Simulation summary

We ran DFT-PBEsol on the (100) surface of Ba3Sr (space group C2/m) (15.3 Å film) and found that its work function φ is 2.4 eV.
When the (10-2) Nb2AlGdO6 surface (space group C2) is calculated with DFT (r2SCAN), the work function φ is 3.8 eV.
When the (11-20) Ga2Ir2ScMg surface (space group P-3m1) (8.7 Å thick film) is calculated with DFT-PBEsol, the work function φ is 4.4 eV.
When a neutral Te vacancy defect (Vac_Te) in a sheet of Ti2SiAsTe2 (24-site supercell) is calculated with DFT (LDA) (remark: doubtful), the work function φ is 4.6 eV.
When the (100) MgBa5 surface (space group C2/m) (20.5 Å thick film) is calculated with r2SCAN+D3(BJ), the work function φ is 2.4 eV.
We ran DFT (LDA) on a (100) film of NbNi8 (about 11 Å thick ({110} on the underlying cubic axes)) (remark: doubtful) and found that its work function φ is 4.6 eV.
We ran DFT (r2SCAN) on the (110) InCu2Y2 surface (space group P4/mbm) (terminated by Cu over Y2Cu2) and found that its work function φ is 4.1 eV.
When the (11-20) Ag2Ba surface (space group P6/mmm) (12.0 Å thick film) is calculated with DFT-PBEsol, the work function φ is 3.1 eV.
When the (10-11) Zn3RuSc2 surface (space group R-3m) (terminated by Sc over Zn) is calculated with DFT (r2SCAN), the work function φ is 3.7 eV.
We ran DFT (r2SCAN) on the (01-12) surface of Zr3TiN4 (space group R-3m) (ending in half a plane of N over half a plane of Zr, half a plane of N and ZrTi) and found that its work function φ is 3.2 eV.
We ran DFT (r2SCAN) on the (100) VYB4 surface (space group Pbam) (terminated by B (out of YVB2) over B, YVB (out of YVB2) and B) and found that its work function φ is 4.4 eV.
We ran DFT-PBEsol on the (101) Ni3Pt2Fe2 surface (space group I4/mmm) (7.8 Å thick film) and found that its work function φ is 4.8 eV.
We ran DFT (r2SCAN) on a (110) film of GaSnBi (about 12 Å thick, with Al for the outermost Ga) and found that its work function φ is 4.1 eV.
We ran DFT (r2SCAN) on the (11-20) Ni2IrLa surface (space group R3m) (6.3 Å thick film) and found that its work function φ is 3.7 eV.
We ran DFT (r2SCAN) on the (100) Sc5Sb3 surface (space group Pnma) (terminated by 2 Sb over Sc) and found that its work function φ is 3.8 eV.
When the (001) WNb surface (space group P4/nmm) (19.4 Å thick film) is calculated with r2SCAN+SOC, the work function φ is 3.9 eV.
We ran DFT (r2SCAN) on the (011) ZnNi2La2 surface (space group Immm) (spin-paired calculation) and found that its work function φ is 2.5 eV.
When the (10-10) WC-type MoN surface (terminated by Mo over N) is calculated with DFT (r2SCAN), the work function φ is 4.7 eV. Measurements on MoN (phase not stated) find a work function of 5.33 eV (capacitor top electrode material).
We ran DFT (r2SCAN) on the (100) surface of CaAuSb (space group F-43m) and found that its work function φ is 3.6 eV.
When the (110) InCa surface (space group Pm-3m) (terminated by InCa over InCa) is calculated with DFT (r2SCAN), the work function φ is 3.2 eV.
When the (20-25) Ir3ReY2 surface (space group R-3m) is calculated with DFT (r2SCAN), the work function φ is 3.4 eV.
We ran DFT (r2SCAN) on the (114) surface of V5B6 (space group I41/amd) and found that its work function φ is 4.6 eV.
We ran DFT (r2SCAN) on the (010) Li4O6 surface (space group Cc) (terminated by O (out of 3 O) over 2 O, O, 2 Li, 2 Li, O, 2 O, 3 O, 2 Li, 2 Li, 3 O, 2 O, O, 2 Li, 2 Li, O, 2 O, 3 O and 2 Li) and found that its work function φ is 5.7 eV.
When the (10-11) surface of Sc6TaO12 (space group R-3) (11.8 Å film) is calculated with r2SCAN+rVV10, the work function φ is 6.9 eV.
We ran DFT (r2SCAN) on the (001) IrRhMg4La2 surface (space group Amm2) (terminated by half a plane of La over La and 2 Mg) and found that its work function φ is 2.6 eV.
We ran r2SCAN+rVV10 on the (01-15) ZrSc2N2 surface (space group R-3m) and found that its work function φ is 3.0 eV.
We ran DFT (r2SCAN) on the (010) WSc2B3 surface (space group Cmcm) and found that its work function φ is 3.3 eV.
When the (100) RhTa8 surface (space group I4/mmm) (9.7 Å thick film) is calculated with DFT-PBEsol, the work function φ is 4.0 eV.
When the (211) Pb2Ca6ON surface (space group Fm-3m) is calculated with DFT (r2SCAN), the work function φ is 2.7 eV.
We ran DFT (r2SCAN) on the (10-10) surface of ScWC2 (space group P63/mmc) and found that its work function φ is 3.7 eV.
We ran r2SCAN+rVV10 on the (11-20) surface of ZrNbGa (space group P63/mmc) and found that its work function φ is 4.4 eV.
We ran DFT (r2SCAN) on the (001) surface of Y3Rh3Ga8 (space group Immm) and found that its work function φ is 4.0 eV.